Compound; Space group; System; Functional; Remark; Result; measured
InN; F-43m; -; PBEsol; -; "average linear CTE at 300 K 3.877 10⁻⁶/K; macroscopic Grüneisen parameter at 300 K 0.749; CP(T = 300 K) 39.32 J/(mol K); S at 298.15 K 45.86 J/(mol K)"; "InN (P63mc): standard entropy = 10.4 cal/(mol K) (298.15 K); InN (wurtzite, P63mc): linear thermal expansion coefficient = 3.8 10⁻⁶/K (298 K), heat capacity = 41.8 J/(mol K) (300 K)"
CaFe2Al3; No. 123; +3.38% shear strain between [110] and [001]; PBEsol+DMFT; -; Sommerfeld coefficient γ 64.56 mJ/(mol K²); -
amorphous CoFeB (atomic ratio Co:Fe:B = 53:21:26); -; -; r2SCAN; a learned potential made the glass; "phonon contribution to the entropy at 300 K 2.86 k_B per atom; zero-point energy 52.3 meV/atom"; -
Gd3WO6Cl3; No. 176; -; r2SCAN; -; "Cv (T = 50 K) 62 J/(mol K); Cv (T = 100 K) 140 J/(mol K); Cv (T = 200 K) 225 J/(mol K); Cv (T = 298 K) 265 J/(mol K); Cv (T = 600 K) 306 J/(mol K); Cv (T = 1000 K) 317 J/(mol K)"; -